formula; space group; case; theory; average DOS within approximately ±0.2 eV of the Fermi level [states/eV per atom]
cubic Cu₇Nb; Fm3̄m; at the lattice parameters of NbCo₇; OFR2; 0.920